Computed values

| Formula | Symmetry | System | Functional | Result |
|---|---|---|---|---|
| A15 Cr3Ge | - | Pd incorporated on the Ge sublattice (PdGe), 12.5% Pd-doped | r²SCAN | near-Fermi-level density of states (DOS, window half-width ≈ 0.4 eV) 0.735 states/eV per atom |
| rhombohedral MgZnTeSe | R3m | Li incorporated on the Zn sublattice (LiZn), growth conditions most conducive to defect formation | r2SCAN+rVV10 with HSE06 band edges | defect formation energy ΔHD,q (q = 0, EF = EV) 1.17 eV; defect formation energy ΔHD,q (q = -1, EF = EV) 1.28 eV |